Simulation summary

Crystal  Symmetry  Case  Theory  Remark  Result  observed
orthorhombic PrZr2F11  Ibam, No. 72  at T = 300 K  r2SCAN  -  intragrain lattice thermal conductivity along a for a grain size of 100 nm 1.4 W m⁻¹ K⁻¹; b-axis lattice thermal conductivity of a single 100 nm grain 1.3 W m⁻¹ K⁻¹; phonon thermal conductivity in the c direction inside one 100 nm grain 0.77 W m⁻¹ K⁻¹  -
Ca6Sn2O  P-3m1  -  r2SCAN  -  calculated band-gap energy 0.2 eV  -
BaIr2Cu  Cm  -  SevenNet-l3i5 (machine-learned potential)  -  volume 22 Å^3/atom  -
In3As2Sb  P-3m1  -  r2SCAN  -  enthalpy of formation -0.1 eV atom⁻¹  -
rhombohedral KAgF6  R-3m, No. 166  at 6 gigapascals  PBEsol  doubtful  average electronic part of the relative permittivity 3.804; n∞ (orientational average) 1.950  -
rhombohedral GaAlAsP  R3m, No. 160  -  r2SCAN  -  position of the strongest infrared absorption band 374 1/cm; highest infrared intensity among the vibrational modes 589 km/mol; infrared intensity sum 1365 km/mol; highest polar longitudinal optical phonon frequency 455 1/cm  -
orthorhombic LaRuCu  Imma, No. 74  -  r2SCAN  -  ρλ product along the least favorable axis 21.2 ×10⁻¹⁶ Ω m²  -
Ba2ZrS4  I4/mmm  (110) surface, ending in half a plane of S over Ba2ZrS2, from the bulk band edges  HSE06  -  conduction band minimum below the vacuum level 4.8 eV  -
trigonal Li2SrSiO4 (lithium strontium orthosilicate)  P3121, No. 152  -  diffusion Monte Carlo on cohesion (with LDA's fixed nodes, against r2SCAN)  -  DMC correction to the cohesive energy 0.02 eV atom⁻¹  -
tetragonal HfFePd6  P4/mmm, No. 123  biaxially strained by -2.4% in the (001) plane  PBEsol  -  ΔE vs. the undeformed cell 14.58 meV/atom; average of the two in-plane principal stresses (tension taken as positive) -6.936 GPa  -
monoclinic Y2Mg3Pd2  C2/m, No. 12  -  r2SCAN  -  lightness (L*) 83; a* value -1; CIELAB b* 8; metric chroma C*ab 8  -
orthorhombic Sc3BO6  Pnma, No. 62  -  r2SCAN  -  stabilisation energy of the self-trapped hole relative to the delocalised hole 0.747 eV; energy of the self-trapped hole level above the valence band maximum 1.93 eV  -
monoclinic SnHF3  P21/c, No. 14  -  r2SCAN+rVV10  -  electron occupation of the 2p subshell per fluorine atom 5.6; F 2p-band center vs. VBM (occupied states) -4.32 eV  -
monoclinic WTaAs3  C2/m, No. 12  -  HSE06  -  calculated band-gap energy 0.0 eV  -
hexagonal HoNiAl(11-21) slab  P-62m, No. 189  NM calculation  r2SCAN  -  E_surf 1.4 J m⁻²  -
amorphous Al0.9Si0.1O0.34N0.8/4H-SiC  -  -  r2SCAN with hybrid band edges  a learned potential made the glass  valence band offset (VBO, barrier for holes) 0.970 eV  -
orthorhombic KNa2BO3  Pmmn, No. 59  Pm on the Na site  r2SCAN with HSE06 band edges  further charges may be stable  FWHM at room temperature of the luminescence from hole capture by a centre of charge +1 0.64 eV  -
rhombohedral SrPt2Ga  R-3m, No. 166  -  r2SCAN  -  electron occupation of the 5d subshell per platinum atom 9.1; platinum 5d band centre (filled states only, Fermi level at zero) -3.45 eV; electron occupation of the 4s subshell per gallium atom 1.3; gallium 4s band centre (filled states only, Fermi level at zero) -7.04 eV; electron occupation of the 4p subshell per gallium atom 2.4; gallium 4p band centre (filled states only, Fermi level at zero) -3.70 eV  -
orthorhombic RhAsS  Pca21, No. 29  holes in the valence band  HSE06 + spin-orbit coupling  -  Seebeck coefficient α for a doping density of 1e+18/cm³ at 900 K 738 μV K⁻¹; Seebeck coefficient α for a doping density of 1e+19/cm³ at 900 K 540 μV K⁻¹; Seebeck coefficient α for a doping density of 1e+20/cm³ at 900 K 343 μV K⁻¹; Seebeck coefficient α for a doping density of 1e+21/cm³ at 900 K 161 μV K⁻¹  -
monoclinic Rb2K3PuO6  C2/m, No. 12  -  r2SCAN  -  electron effective mass at 4° from [10−1] 19 m_e; electron effective mass at 8° from [101] 31 m_e  -
tetragonal BeZnGe2As4  I-42m, No. 121  O on the As site  r2SCAN with HSE06 band edges  further charges may be stable  acceptor level (0/1-) above Ev 0.21 eV; acceptor level (0/1-) below Ec 0.26 eV  -
hexagonal LaCu2Zn  P63/mmc, No. 194  -  r2SCAN  -  electronic DOS at the Fermi energy 0.64 per eV per atom  -
CoPdNi2In  P3m1  -  r2SCAN  -  density 9.042 g/cc; average nearest-neighbor distance ⟨dNN⟩ 2.441 angstrom; a 3.986 angstrom; c 5.306 angstrom; ⟨dNN⟩ (Ni site, 11-fold coordination) 2.568 angstrom  -
tetragonal Ta2VPd9  P4/mmm, No. 123  -  r2SCAN  -  volume 15 Å^3/atom  -
CaF2-type nickel disilicide  -  biaxially strained by -1.5% in the (110) plane  WC  -  density of states within about 0.2 eV of the Fermi energy 0.296 states/eV per atom; average band velocity magnitude at EF 6.332 10⁵ m/s  -
C15 ZrV2  Fd-3m, No. 227  -  PBE0  -  a 7.535 angstrom  a = 7.44 Å (C15, X-ray diffraction)
SrC2O2N2  R3c  S on N's site, site 18b at 0.02 0.12 0.64  HSE06  -  donor level (1+/0) above Ev 3.86 eV; donor level (1+/0) below Ec 1.52 eV; acceptor level (0/1-) above Ev 5.10 eV; acceptor level (0/1-) below Ec 0.28 eV  -
triclinic RaCdP2O7  P-1, No. 2  -  r2SCAN  -  enthalpy of formation -2.6 eV atom⁻¹  -
orthorhombic Ba5As2OS  Cmc21, No. 36  n-type carriers  HSE06 + spin-orbit coupling  -  peak thermoelectric power factor per relaxation time at room temperature 4.0 ×10¹⁰ W/(m K² s); peak thermoelectric power factor per relaxation time at 600 K 9.9 ×10¹⁰ W/(m K² s); peak thermoelectric power factor per relaxation time at 900 K 16 ×10¹⁰ W/(m K² s)  -
monoclinic ordered MgS0.8Se0.2  C2/m, No. 12  -  HSE06  -  enthalpy of formation -1.5 eV atom⁻¹  -
rhombohedral BeCd3S2Se2  R3m, No. 160  biaxially strained by -0.5% in the (10-10) plane  HSE06  -  calculated band-gap energy 1.8 eV  -
triclinic ordered GeSe0.75S0.25(001) slab  P-1, No. 2  outermost layer 2 Ge, subsurface SeS  r2SCAN+rVV10  -  E_surf 0.3 J m⁻²  -